Simulation summary

Calculations on AcTiO3 (Pnma) with r²SCAN+U yield a volume of the conventional unit cell (Z = 4) of 263.8 Å³.